stannite Cu2HgSiTe4 [I-42m] (temperature: 900, bands: hse06, carriers: electrons, doping: 19) was studied in strained cells' levels (r2SCAN, without spin-orbit coupling), where its conduction-band deformation potential equals 4.5 eV.